When Nb<sub>6</sub>VAl (Pm-3) is calculated with PET-MAD-S 1.6 (machine-learned potential) (remark: without LO-TO splitting), the top optical phonon is 266 cm⁻¹.

We ran r²SCANh on In<sub>2</sub>MoO<sub>6</sub> (P321) (remark: without LO-TO splitting) and found that its top optical phonon is 821 cm⁻¹.